First-principles data

Q: What does DFT-PBEsol give for calcium cyanamide [R-3m, rhombohedral]?
A: The unit-cell volume (hexagonal axes, Z = 3) is 171.1 Å³.